DFT results

Q: What does DFT (r2SCAN) give for gamma-Ca2SiO4 (Pnma)?
A: The 11 component of the elastic stiffness tensor in Voigt notation is 130 GPa, the 12 component of the elastic stiffness tensor in Voigt notation is 68.6 GPa, the 13 component of the elastic stiffness tensor in Voigt notation is 68.2 GPa, the 22 component of the elastic stiffness tensor in Voigt notation is 162 GPa, the 23 component of the elastic stiffness tensor in Voigt notation is 71.5 GPa and the 33 component of the elastic stiffness tensor in Voigt notation is 192 GPa.

Q: What does DFT (r2SCAN) give for BaCa2F6 (C2/m)?
A: The 44 component of the elastic stiffness tensor in Voigt notation is 20.3 GPa, the 55 component of the elastic stiffness tensor in Voigt notation is 26.7 GPa, the 66 component of the elastic stiffness tensor in Voigt notation is 4.2 GPa, the 15 component of the elastic stiffness tensor in Voigt notation is 2.2 GPa, the 25 component of the elastic stiffness tensor in Voigt notation is 5.2 GPa and the 35 component of the elastic stiffness tensor in Voigt notation is -4.5 GPa.

Task: estimate the DFT (r2SCAN) result for TiNb6Pt (Amm2, #38).
Answer: 11 component of the elastic stiffness tensor in Voigt notation 270 GPa, 12 component of the elastic stiffness tensor in Voigt notation 154 GPa, 13 component of the elastic stiffness tensor in Voigt notation 138 GPa, 22 component of the elastic stiffness tensor in Voigt notation 247 GPa, 23 component of the elastic stiffness tensor in Voigt notation 134 GPa and 33 component of the elastic stiffness tensor in Voigt notation 277 GPa

Q: What does r2SCAN+rVV10 give for La3Bi (Pm-3m)?
A: The 11 component of the elastic stiffness tensor in Voigt notation is 67.6 GPa, the 12 component of the elastic stiffness tensor in Voigt notation is 37.4 GPa and the 44 component of the elastic stiffness tensor in Voigt notation is 32.9 GPa.

Task: estimate the DFT (r2SCAN) result for Mg5NiRh4 (P4/mmm).
Answer: 11 component of the elastic stiffness tensor in Voigt notation 181 GPa, 12 component of the elastic stiffness tensor in Voigt notation 89.0 GPa, 13 component of the elastic stiffness tensor in Voigt notation 89.8 GPa, 33 component of the elastic stiffness tensor in Voigt notation 185 GPa, 44 component of the elastic stiffness tensor in Voigt notation 77.1 GPa and 66 component of the elastic stiffness tensor in Voigt notation 80.1 GPa

Task: estimate the r2SCAN+rVV10 result for C8H8ClCuN2 (P-1, #2).
Answer: 45 component of the elastic stiffness tensor in Voigt notation 0.4 GPa, 46 component of the elastic stiffness tensor in Voigt notation 1.7 GPa and 56 component of the elastic stiffness tensor in Voigt notation 0.6 GPa

Task: estimate the DFT (r2SCAN) result for Ti6Co5 (Cmmm).
Answer: 44 component of the elastic stiffness tensor in Voigt notation 53.9 GPa, 55 component of the elastic stiffness tensor in Voigt notation 61.4 GPa and 66 component of the elastic stiffness tensor in Voigt notation 90.2 GPa

Task: estimate the DFT (r2SCAN) result for MoCr (Pm-3m).
Answer: 11 component of the elastic stiffness tensor in Voigt notation 442 GPa, 12 component of the elastic stiffness tensor in Voigt notation 116 GPa and 44 component of the elastic stiffness tensor in Voigt notation 95.3 GPa